Simulation summary

formula  symmetry  case  theory  remark  result
tephroite (manganese orthosilicate)  -  -  r²SCAN+U  without LO-TO splitting  highest-frequency Γ mode without LO–TO splitting 945 cm^-1
ordered Zr₀.₅Ti₁.₅C  P-3m1, No. 164  substitutional phosphorus impurity at the carbon site (next to 6 Ti), 1/12 substitution  DFT-LDA  doubtful: it includes the strain energy of another functional's geometry  substitutional energy -0.2 eV
Ni₂RhCu₂  C2/m, No. 12  -  r²SCAN  -  plasma frequency ωp 4.63 eV; square root of the mean-square Fermi velocity 3.14 ×10⁵ m/s; interconnect figure of merit ρλ 9.34 ×10⁻¹⁶ Ω m²; smallest principal plasma frequency 4.13 eV; maximum Drude plasma frequency 5.11 eV; resistivity–mean free path product along the best axis 8.26 ×10⁻¹⁶ Ω m²
Y4Pd3Cu  Pmm2  neutral Pd interstitial, 32-atom cell, from the pure elements  GGA-PBEsol  -  E_f 0.0 eV
Ca₅Al₆O₁₄ (pentacalcium trialuminate)  Cmc2₁, No. 36  calculated at 600 K  r²SCAN  -  median mean free path of heat carriers 11 nm; thermal-conductivity-weighted median phonon group velocity 3.7 km/s; median relaxation time τ of the heat carriers 2.4 ps
GaAl₂BN₄  I-42m, No. 121  6 GPa  PET-MAD-S 1.6 (machine-learned potential)  -  orientation-averaged phonon thermal conductivity at 300 K 80.81 W/mK; in-plane (⊥ c) lattice thermal conductivity at 300 K 86.35 W/mK; κph ∥ c at 300 K 69.72 W/mK; κl,avg (300 K, no isotope scattering) 84.85 W/mK
Sr₈RhSi₂O₁₄  C2, No. 5  -  r²SCAN  -  vibrational free energy F_vib at T = 50 K 61 meV per atom; vibrational free energy F_vib at T = 100 K 59 meV per atom; vibrational free energy F_vib at T = 200 K 46 meV per atom; vibrational free energy F_vib at T = 298 K 26 meV per atom; vibrational free energy F_vib at T = 600 K -74 meV per atom; vibrational free energy F_vib at T = 1000 K -261 meV per atom
ordered Rb₀.₇₅Na₀.₂₅F  I4/mmm, No. 139  -  r²SCAN  -  number of electrons in occupied 4p states per Rb atom 6.0; mean energy of the filled rubidium 4p states measured from the valence band edge -7.36 eV; number of electrons in occupied 2p states per F atom 5.8; mean energy of the filled fluorine 2p states measured from the valence band edge -0.47 eV
InSn₃Te₄  P4/mmm, No. 123  -  r²SCAN+rVV10  -  plasma frequency ωp 2.58 eV; square root of the mean-square Fermi velocity 6.39 ×10⁵ m/s; interconnect figure of merit ρλ 50.1 ×10⁻¹⁶ Ω m²; smallest principal plasma frequency 1.93 eV; maximum Drude plasma frequency 2.85 eV; resistivity–mean free path product along the best axis 40.5 ×10⁻¹⁶ Ω m²
Ca₂MnSe₃  Cmcm, No. 63  -  r²SCAN+rVV10  -  nearest-neighbour bond length d(Mn–Se) 2.48 Å; nearest-neighbour bond length d(Ca–Se) 2.92 Å
Ga2Al2Sn  P4/mbm  -  r²SCAN  -  N(EF) 0.39 per eV per atom
Zr₆SiTe₂  P-62m, No. 189  -  r²SCAN  -  plasma frequency ωp 2.08 eV; square root of the mean-square Fermi velocity 2.28 ×10⁵ m/s; interconnect figure of merit ρλ 28.9 ×10⁻¹⁶ Ω m²; smallest principal plasma frequency 2.01 eV; maximum Drude plasma frequency 2.11 eV; resistivity–mean free path product along the best axis 28.7 ×10⁻¹⁶ Ω m²